Computed values

| Formula | Space group | Case | Theory | Remark | Result | experiment |
|---|---|---|---|---|---|---|
| ordered CdSn₀.₅Si₀.₅P₂ | I4̄, No. 82 | Tm_Cd, site 2c at 0 0.5 0.25 | r2SCAN with HSE06 band edges | 4f levels left out | charge-state transition level (+1/0) referenced to the VBM 1.84 eV; donor ionization energy (+1/0) 0.12 eV; acceptor ionization energy (0/-1) 1.89 eV; charge-state transition level (0/-1) under the CBM 0.06 eV | - |
| lanthanum titanium platinum silicide La₂TiPt₃Si₄ | P4̄m2, No. 115 | - | DFT (r2SCAN) | - | ρλ product along the least favorable axis 171 ×10⁻¹⁶ Ω m² | - |
| AlGeBi | Pmm2 | - | r2SCAN+rVV10 | - | mass density 7.32 g/cm3; energy above the convex hull of competing phases 79 meV atom⁻¹; E_coh 3.37 eV atom⁻¹; electronic density of states at the Fermi level N(EF) 0.32 per eV per atom | - |
| Y-Sc-Ru compound Y₂ScRu₃ | Cmmm, No. 65 | - | DFT (r2SCAN) | - | position of the reflectivity dip 420 nm; R at the reflectance dip 35 % | - |
| In₄Se₃S₂ | C2/m, No. 12 | - | r2SCAN+rVV10 | - | rms vibrational amplitude of indium along a single axis at T = 0 K 0.042 Å; rms vibrational amplitude of selenium along a single axis at T = 0 K 0.045 Å; rms vibrational amplitude of sulfur along a single axis at T = 0 K 0.054 Å | - |
| chromium vanadate | C2/m, No. 12 | - | r2SCAN+U | - | Λ50 (r2SCAN+U phonon BTE, 300 K) 22.2 nm; four-phonon contribution to the total scattering rate of heat-carrying phonons at 300 K (BTE, r2SCAN+U) 10.3 % | - |
| Ba3SrMg2Si4O14 | Cm | - | DFT (r2SCAN) | signs depend on the cell's orientation | piezo constant e31 0.17 C/m2; piezo constant e32 -0.12 C/m2; piezo constant e33 0.01 C/m2; piezo constant e35 0.04 C/m2 | - |
| CuAg3Hg2Si2S8 | P1 | at 0.5 GPa | GW (G₀W₀@r2SCAN) | - | calculated minimum direct band gap 1.328 eV | - |
| Na₂CrH₂F₈ | C2/m, No. 12 | - | r2SCAN + spin-orbit coupling | - | spin part of the magnetisation 0.17 T | - |
| potassium sodium osmium oxide KNaOsO₄ | I4̄, No. 82 | - | DFT (r2SCAN) | - | shortest Os–O bond length 1.77 Å; shortest Na–O bond length 2.29 Å; shortest K–O bond length 2.80 Å | - |
| CsScTeSe | P-3m1 | - | hybrid DFT (HSE06) | - | calculated energy gap 1.1 eV | - |
| platinum gallium silicide PtGaSi | P4/nmm, No. 129 | - | DFT (r2SCAN) | - | ΔHf -0.6 eV atom⁻¹ | - |
| magnesium aluminum selenide Mg₂Al₂Se₅ | P3̄m1, No. 164 | F_Se, site 2d at 1/3 2/3 0.81, in the growth that favours it most | r2SCAN+rVV10 with HSE06 band edges | - | energy of formation for net charge +1 with the electron chemical potential at the VBM -0.50 eV; energy of formation for net charge -1 with the electron chemical potential at the VBM 3.17 eV | - |
| Hf-Ag-Au-Zn compound HfAgAuZn | F4̄3m, No. 216 | - | DFT (r2SCAN) | metallic, and in good metals electrons carry most of the heat | B/G ratio 5.86; longitudinal speed of sound 3.64 km/s; speed of sound (transverse waves) 1.36 km/s; Debye sound velocity vD 1.54 km/s; T_Debye 177 K; minimum lattice thermal conductivity κ_min 0.53 W m⁻¹ K⁻¹ | - |
| magnesium arsenate | P2₁/c, No. 14 | - | DFT (r2SCAN) | - | O rms displacement from equilibrium along a, ⟨u_a²⟩^(1/2), at 298 K 0.092 Å; u_rms(O) along b at 298 K 0.087 Å; rms vibrational amplitude of oxygen in the c direction at 298 K 0.096 Å | - |
| aluminum chromium sulfide AlCrS₃ | Cmc2₁, No. 36 | at 300 K | r2SCAN+rVV10 | - | phonon thermal conductivity (κph) 22 W m⁻¹ K⁻¹; κ_lat without phonon-isotope scattering 23 W m⁻¹ K⁻¹; phonon thermal conductivity for a grain size of 100 nm 11 W m⁻¹ K⁻¹; lattice component of thermal diffusivity 12 mm²/s; CV/V 1.83 MJ/(m³ K); heat-capacity-weighted anharmonic linewidth-to-frequency ratio in percent 0.56 | - |
| TaTeS | P2₁/m, No. 11 | - | r2SCAN+D4 | - | net magnetic moment μ 0.0 μB per atom | - |
| magnesium germanium phosphide | I4̄2d, No. 122 | Hᵢ, in the growth that favours it most | r2SCAN with HSE06 band edges | - | formation energy for EF in the middle of the band gap 1.50 eV | - |
| ordered Zr₀.₅Ti₀.₅Se₂ | P2/m, No. 10 | Pt_Ti, 1 in 4 | DFT (r2SCAN) | - | electronic DOS in a window of about ±0.4 eV centered on the Fermi energy 0.152 states/eV per atom | - |
| ordered TiSi₀.₅Ge₀.₅O₄ | I4̄m2, No. 119 | on the lattice of Sn2SiGeO8 | DFT-PBEsol | doubtful: two programs disagree under PBEsol | lowest ω_opt(Γ) (< 0 if imaginary) -70.07 cm-1 | - |
| Cs2Cd3Te4 | Ibam | on the r2SCAN+rVV10 structure | HISS | - | calculated smallest direct band-gap energy Eg,dir 2.79 eV | band gap = 2.45 eV (direct) |
| HfNbOx glass (Hf:Nb = 65:35) | - | - | r2SCAN with HSE06's shift | a learned potential made the glass | calculated optical gap E_opt from Tauc extrapolation 4.311 eV; optical constant n at 633 nm 2.184 | - |
| Si→B substitution at the PdSi(001)/Si(111) junction interface | - | 1.3×10¹⁴ per cm² | hybrid DFT (HSE06) | an idealized interface; the same calculation in r2SCAN failed its lab check | impurity energy at the interface relative to the Si interior -0.65 eV; impurity segregation energy (interface minus bulk PdSi) -1.21 eV; partition energy ΔE_part (PdSi − Si) 0.56 eV; ΔΦBn (doped − undoped) 0.33 eV | - |
| Rb₂Mg(SeO₃)₂ | R3̄m, No. 166 | - | DFT (r2SCAN) | - | shortest Se–O bond length 1.70 Å; shortest Mg–O bond length 2.15 Å; shortest Rb–O bond length 2.97 Å | - |